{"formula": "orthorhombic Ba4SSe3", "sg": "No. 65", "xc": "PBEsol", "bulk modulus [GPa]": 42}
{"formula": "rock-salt CaS", "sg": "Fm-3m", "xc": "r²SCAN", "wavenumber of the highest-lying longitudinal polar phonon [1/cm]": 350, "experiment": "zone-centre LO phonon 342 cm⁻¹"}